Simulation summary

Within r2SCAN, NiRuGaAl [Pmmm] is found to have an absorption cross section per unit volume of a small sphere in water from 400 to 700 nm of 18 μm²/μm³ and an absorption cross section per unit volume of a small sphere in water from 700 to 1350 nm of 5.5 μm²/μm³.
Within r2SCAN, TaTiCu₆S₈ [P-4m2] is found to have an absorption cross section per unit volume of a small sphere in water from 400 to 700 nm of 2.5 μm²/μm³ and an absorption cross section per unit volume of a small sphere in water from 700 to 1350 nm of 1.5 μm²/μm³.
Cu₂IrMg₄ [R-3m] was studied in r2SCAN, where its absorption cross section per unit volume of a small sphere in water from 400 to 700 nm equals 20 μm²/μm³ and its absorption cross section per unit volume of a small sphere in water from 700 to 1350 nm equals 6.1 μm²/μm³.
Al₂Ca₃ [C2/c] was studied in r2SCAN, where its absorption cross section per unit volume of a small sphere in water from 400 to 700 nm equals 34 μm²/μm³ and its absorption cross section per unit volume of a small sphere in water from 700 to 1350 nm equals 5.1 μm²/μm³.
PtZrHf₂ [P4/mmm] was studied in r2SCAN, where its absorption cross section per unit volume of a small sphere in water from 400 to 700 nm equals 16 μm²/μm³ and its absorption cross section per unit volume of a small sphere in water from 700 to 1350 nm equals 4.4 μm²/μm³.
ZnYSi [P6₃/mmc] was studied in r2SCAN, where its absorption cross section per unit volume of a small sphere in water from 400 to 700 nm equals 15 μm²/μm³ and its absorption cross section per unit volume of a small sphere in water from 700 to 1350 nm equals 7.0 μm²/μm³.
Within r2SCAN, AlPt₄La [Cmmm] is found to have an absorption cross section per unit volume of a small sphere in water from 400 to 700 nm of 17 μm²/μm³ and an absorption cross section per unit volume of a small sphere in water from 700 to 1350 nm of 5.0 μm²/μm³.
CuSrSi₂ [P2₁/m] was studied in r2SCAN, where its absorption cross section per unit volume of a small sphere in water from 400 to 700 nm equals 15 μm²/μm³ and its absorption cross section per unit volume of a small sphere in water from 700 to 1350 nm equals 6.9 μm²/μm³.
Within r2SCAN, PtIrSr₆Ba₂ [Fm-3m] is found to have an absorption cross section per unit volume of a small sphere in water from 400 to 700 nm of 32 μm²/μm³ and an absorption cross section per unit volume of a small sphere in water from 700 to 1350 nm of 9.9 μm²/μm³.
Within r2SCAN, Au₂CuPd₂ [C2/m] is found to have an absorption cross section per unit volume of a small sphere in water from 400 to 700 nm of 21 μm²/μm³ and an absorption cross section per unit volume of a small sphere in water from 700 to 1350 nm of 4.9 μm²/μm³.
AlGa₄Ba₂Ge₃ [P-4m2] was studied in r2SCAN, where its absorption cross section per unit volume of a small sphere in water from 400 to 700 nm equals 11 μm²/μm³ and its absorption cross section per unit volume of a small sphere in water from 700 to 1350 nm equals 4.2 μm²/μm³.
Within r2SCAN, AlInAu [P4/nmm] is found to have an absorption cross section per unit volume of a small sphere in water from 400 to 700 nm of 13 μm²/μm³ and an absorption cross section per unit volume of a small sphere in water from 700 to 1350 nm of 5.2 μm²/μm³.
Within r2SCAN, Zn₈MgLa₃ [R3m] is found to have an absorption cross section per unit volume of a small sphere in water from 400 to 700 nm of 13 μm²/μm³ and an absorption cross section per unit volume of a small sphere in water from 700 to 1350 nm of 3.1 μm²/μm³.
TiSeS [P2₁/m] was studied in r²SCAN+rVV10, where its absorption cross section per unit volume of a small sphere in water from 400 to 700 nm equals 16 μm²/μm³ and its absorption cross section per unit volume of a small sphere in water from 700 to 1350 nm equals 3.6 μm²/μm³.
Within r2SCAN, Ni₂CoSr [R-3m] is found to have an absorption cross section per unit volume of a small sphere in water from 400 to 700 nm of 17 μm²/μm³ and an absorption cross section per unit volume of a small sphere in water from 700 to 1350 nm of 6.1 μm²/μm³.
rock-salt ZrC [Fm-3m] was studied in r2SCAN, where its absorption cross section per unit volume of a small sphere in water from 400 to 700 nm equals 16 μm²/μm³ and its absorption cross section per unit volume of a small sphere in water from 700 to 1350 nm equals 6.4 μm²/μm³.